DFT results

| Compound | Space group | Theory | Result |
|---|---|---|---|
| WNiP | P-62m | DFT-PBEsol | ρ 12.55 g/cm^3; mean nearest-neighbour distance 2.287 Å; unit-cell edge length a 5.783 Å; lattice parameter c 3.747 Å; average of the 11 shortest interatomic distances from the W site 2.658 Å |
| Gd2B5 | No. 14 | DFT (r2SCAN) | absorptive part ε_2 of the interband dielectric function averaged from 800 to 2500 nm 28 |